Crystal	Space group	Method	Unit cell volume (Z = 2) [Å³]
CoInGe (cobalt indium germanide)	P4/nmm, tetragonal	MACE-MPA-0 (machine-learned potential)	102.1
Na₄Al₃Si₃O₁₂(O₂)	C2, monoclinic	DFT (PBEsol)	690.2